Computed values

optB88-vdW predicts that WPt₃ (P4/mmm) has a unit-cell volume (Z = 1) of 62.75 Å³ and a volume per atom of 15.69 Å³.

DFT (PBE) predicts that Ge₃Si₂ (R3m) has a unit-cell volume (hexagonal axes) of 685.3 Å³, a number of formula units Z of 6 and a volume per atom of 22.84 Å³.

r²SCAN+D4 predicts that Pt₂GaRhTe₂ (R3m) has a unit-cell volume (hexagonal axes) of 383.9 Å³, a number of formula units Z of 3 and a volume per atom of 21.33 Å³.

r²SCAN+D4 predicts that Cu4OSe (P-43m) has a unit-cell volume of 102.3 Å³ and a number of formula units Z of 1.

EAM (force field) gives Ta2Mo3Co3 (Amm2) a unit-cell volume (Z = 2) of 234.4 Å³.

DFT (PBEsol) predicts that V₂WCr (Immm) has a unit-cell volume of 105.0 Å³ and a number of formula units Z of 2.

DFT (r2SCAN) predicts that ordered Hg₀.₂Zn₀.₈Te (Imm2) has a unit-cell volume (20 atoms) of 596.3 Å³.

PW91 predicts that zinc-blende tin monocarbide (F4̄3m) has a unit-cell volume (Z = 4) of 132.9 Å³.